With r2SCAN+rVV10, we obtain for GeO2Rb2Se [C2/m] a calculated smallest direct gap of 3.00 eV.